{"compound": "RaVSe3", "space_group": "Cmc21", "method": "r²SCAN+rVV10", "Curie point temperature [K]": 100, "mean-field estimate of the ordering temperature [K]": 164, "Θ_CW [K]": 164, "bandwidth of the spin-wave dispersion [meV]": 125, "spin wave stiffness D [meV Å²]": 265, "exchange constant A [pJ/m]": 0.82}
{"compound": "KSbBr₆", "space_group": "No. 84", "method": "r²SCAN+rVV10", "ab-plane effective electron mass [m₀]": 1.0, "electron effective mass along the c axis [m₀]": 0.75}
{"compound": "SrGa2S4", "space_group": "Fddd", "system": "(010) surface, ending in S over 2 Sr, from the bulk band edges", "method": "HSE06 hybrid DFT", "surface electron affinity [eV]": 1.7}
{"compound": "ferroelectric orthorhombic HfO₂", "system": "Na-on-Hf substitution", "method": "r²SCAN with HSE06 band edges", "remark": "further charges may be stable", "FWHM at room temperature of the luminescence from electron capture by a centre of charge -2 [eV]": 0.71}
{"compound": "KZnP", "space_group": "No. 187", "method": "r²SCAN+rVV10", "size of the Zn NMR quadrupolar coupling C_Q [MHz]": 42.6, "Zn NQR frequency ν_NQR (highest line) [MHz]": 12.8, "principal component of the electric field gradient at the phosphorus site [×10²¹ V/m²]": -1.44, "asymmetry parameter η of the P EFG tensor": 0.00}
{"compound": "TlBa₅I₄", "space_group": "No. 87", "method": "r²SCAN+rVV10", "lightness (L*)": 59, "redness (a*)": -1, "CIELAB yellow-blue coordinate b*": 14, "CIELAB chroma C*": 14}
{"compound": "BaSrAuSi₃", "space_group": "No. 69", "method": "r2SCAN meta-GGA", "principal component of the electric field gradient at the barium site [×10²¹ V/m²]": -6.17, "asymmetry parameter η of the Ba EFG tensor": 0.66, "size of the Ba NMR quadrupolar coupling C_Q [MHz]": 35.2, "Ba NQR frequency ν_NQR (highest line) [MHz]": 18.8, "principal component of the electric field gradient at the strontium site [×10²¹ V/m²]": -1.60, "asymmetry parameter η of the Sr EFG tensor": 0.25}
{"compound": "GaOCl", "space_group": "No. 11", "method": "r²SCAN+D3(BJ)", "average distance from the O site to its 3 nearest neighbors [Å]": 1.898}
{"compound": "HoSF", "space_group": "No. 129", "method": "r²SCAN with spin–orbit coupling", "thermoelectric power of the undoped crystal parallel to the a axis at 900 K [uV/K]": -399, "intrinsic Seebeck coefficient along the c axis at 900 K [uV/K]": -774}
{"compound": "KBiHgBr₆", "space_group": "No. 149", "method": "r²SCAN+rVV10", "nearest-neighbour bond length d(Hg–Br) [Å]": 2.82, "nearest-neighbour bond length d(Bi–Br) [Å]": 2.87, "nearest-neighbour bond length d(K–Br) [Å]": 3.23}
{"compound": "MoCo₄Ga₃", "space_group": "No. 139", "method": "rSCAN", "calculated band gap [eV]": 0.0}
{"compound": "CuZn₂AlS₄", "space_group": "No. 121", "system": "self-trapped electron polaron", "method": "r2SCAN meta-GGA", "remark": "no self-trapped carrier was found", "E_trap [eV]": 0.00}